Computed values

a-SiAlCaON (24.7 at.% Si, 10.4 at.% Al, 3.5 at.% Ca, 47.3 at.% O and 14.1 at.% N) by r2SCAN+rVV10 (remark: a learned potential made the glass) → harmonic specific heat at 500 K 0.963 J g⁻¹ K⁻¹, harmonic specific heat at 600 K 1.02 J g⁻¹ K⁻¹
niobium nickel phosphide (Nb2Ni12P7) (#174) by DFT-r2SCAN → ω_p 2.08 eV, RMS Fermi velocity 2.90 ×10⁵ m/s, resistivity–mean free path product (ρλ) 34.8 ×10⁻¹⁶ Ω m², lowest plasma frequency ω_p 2.01 eV, ω_p,max 2.12 eV, ρλ product along the best axis 33.3 ×10⁻¹⁶ Ω m²